Simulation summary

- AuCd2 (space group Immm): r2SCAN meta-GGA DOS within ~0.2 eV of EF 0.295 states/eV per atom, average Fermi velocity 12.96 10⁵ m/s
- Zr₂TaMn₃ intermetallic (space group P4/mmm), fixed Ti₂TaMn₃ cell: r2SCAN meta-GGA (remark: doubtful: the cells may be in different spin or electronic states, so their differences needn't come from the stated change) DOS within ~0.2 eV of EF 0.585 states/eV per atom
- Zr₄AlC₂Sb (112̄0) surface (space group P6̄m2), slab thickness = 6.7 Å: HSE06 hybrid DFT DOS within ~0.2 eV of EF 0.489 states/eV per atom
- MgTi2Mo (space group P4/mmm): r2SCAN meta-GGA DOS within ~0.2 eV of EF 0.962 states/eV per atom, average Fermi velocity 2.663 10⁵ m/s, direction-averaged Drude plasma frequency 3.433 eV, ħω_p,ab 3.595 eV, (ρλ)_avg over directions 14.10 10⁻¹⁶ Ω m², ab-plane ρ × λ 12.69 10⁻¹⁶ Ω m²
- Sn2ZnN (space group P63/mmc), on the lattice of Ti2ZnN: HSE06 hybrid DFT DOS within ~0.2 eV of EF 0.261 states/eV per atom
- MgLaPd₂Al intermetallic (space group I4̄m2): TM DOS within ~0.2 eV of EF 0.570 states/eV per atom
- Rh₃Al₅ intermetallic (space group Fmm2): LAK DOS within ~0.2 eV of EF 0.370 states/eV per atom
- Y₃In₅ intermetallic (space group Cmmm): DFT-LDA DOS within ~0.2 eV of EF 0.535 states/eV per atom
- Sc₃Pt₂In intermetallic (space group P4/mmm): HSE06 hybrid DFT DOS within ~0.2 eV of EF 0.371 states/eV per atom
- titanium gallium nitride (Ti₃GaN) (space group Cmcm): HSE12s DOS within ~0.2 eV of EF 0.429 states/eV per atom
- HgNi intermetallic (space group Pm3̄m), -2.25% (001) biaxial strain: DFT-LDA DOS within ~0.2 eV of EF 0.612 states/eV per atom, average Fermi velocity 5.321 10⁵ m/s
- TaRh (space group Pmma), on the lattice of MoRh: r2SCAN meta-GGA DOS within ~0.2 eV of EF 0.797 states/eV per atom, average Fermi velocity 4.693 10⁵ m/s
- hafnium bismuth antimonide (HfBi₂Sb) (space group Cmc2₁): BEEF-vdW DOS within ~0.2 eV of EF 0.486 states/eV per atom
- Mn2Mo3Pt2Ni3 (space group P4/mmm), +2% biaxial strain in the (110) plane: DFT (PBEsol) DOS within ~0.2 eV of EF 0.871 states/eV per atom, electron spin polarization in an energy window around EF -5.64 %, strain energy Es 8.954 meV/atom, average in-plane normal stress (+ tensile, − compressive) 5.157 GPa
- lanthanum aluminum germanide (La₂AlGe) (space group Amm2): DFT (PBEsol) DOS within ~0.2 eV of EF 0.962 states/eV per atom, average Fermi velocity 2.482 10⁵ m/s
- Zn₂Ga₂Al₃ intermetallic (space group C2/m), (100) surface, slab thickness = 11.4 Å: HSE03 DOS within ~0.2 eV of EF 0.325 states/eV per atom
- HfRh₂Zn intermetallic (space group Pmmm), fixed TaRh₂Zn cell: r2SCAN meta-GGA DOS within ~0.2 eV of EF 0.282 states/eV per atom, average Fermi velocity 6.175 10⁵ m/s, direction-averaged Drude plasma frequency 4.984 eV, (ρλ)_avg over directions 14.65 10⁻¹⁶ Ω m²
- Sr₄Mg₃Zn₂ intermetallic (space group C2/m): r²SCAN+rVV10 DOS within ~0.2 eV of EF 0.747 states/eV per atom
- zinc rhodium hydride (ZnRhH₆) (space group R3̄): AM05 DOS within ~0.2 eV of EF 0.105 states/eV per atom
- titanium zinc nitride (Ti₂ZnN) (space group R3̄m), uniaxially strained by +1.6% along [11̄00]: DFT (PBEsol) DOS within ~0.2 eV of EF 0.680 states/eV per atom, average Fermi velocity 2.780 10⁵ m/s, strain energy Es 2.117 meV/atom, applied uniaxial stress (σ > 0 for tension) 3.418 GPa
- barium cadmium indium silicide (Ba₂Cd₄InSi₃) (space group P4̄m2), fixed Ba₂Ag₄InSi₃ cell: r2SCAN meta-GGA DOS within ~0.2 eV of EF 0.268 states/eV per atom
- In₄AlAs₃Sb₂ (space group R3m), +0.75% (0001) biaxial strain: optB88-vdW DOS within ~0.2 eV of EF 0.040 states/eV per atom
- WPt2Cu (space group P4/mmm), +0.75% biaxial strain in the (100) plane: HSE06 hybrid DFT DOS within ~0.2 eV of EF 0.296 states/eV per atom, average Fermi velocity 7.644 10⁵ m/s, strain energy Es 2.401 meV/atom, average in-plane normal stress (+ tensile, − compressive) 3.517 GPa
- nickel niobium germanide (NiNbGe₂) (space group P4/nmm), (100) surface, slab thickness = 11.0 Å: HSE12s DOS within ~0.2 eV of EF 0.244 states/eV per atom, electron spin polarization in an energy window around EF 35.48 %, largest atomic spin magnetic moment 1.040 Bohr magnetons
- Ta₄Pt intermetallic (space group I4/m): r²SCAN+D3(BJ)+SOC DOS within ~0.2 eV of EF 0.681 states/eV per atom
- MgCu₂Ga intermetallic (space group P4/mmm), +1.2% [100]/[001] shear strain: r²SCAN+D3(BJ) DOS within ~0.2 eV of EF 0.235 states/eV per atom, average Fermi velocity 11.31 10⁵ m/s, strain energy Es 0.454 meV/atom, shearing stress (τ) 0.896 GPa
- La₄Ag₃Zn intermetallic (space group P4/mmm), under 8 GPa: optB88-vdW DOS within ~0.2 eV of EF 1.035 states/eV per atom
- tantalum tungsten molybdenum carbide (Ta₂WMoC₄) (space group Pmm2), fixed Ta₂WMoN₄ cell: WC DOS within ~0.2 eV of EF 0.534 states/eV per atom
- tetragonal diplatinum silicide, +2% strain along the [001] axis, no transverse cell relaxation: HSE06 hybrid DFT DOS within ~0.2 eV of EF 0.202 states/eV per atom, average Fermi velocity 12.93 10⁵ m/s, strain energy Es 5.154 meV/atom, applied uniaxial stress (σ > 0 for tension) 5.300 GPa
- cobalt rhodium arsenide (CoRhAs₂) (space group P2₁/m): HSE06 hybrid DFT DOS within ~0.2 eV of EF 0.341 states/eV per atom
- RuNi4Al5 (space group P4/mmm), (110) surface, 8.2 Å film: r2SCAN meta-GGA DOS within ~0.2 eV of EF 0.544 states/eV per atom
- In₅PSb₄ (space group R3m): r2SCAN meta-GGA DOS within ~0.2 eV of EF 0.040 states/eV per atom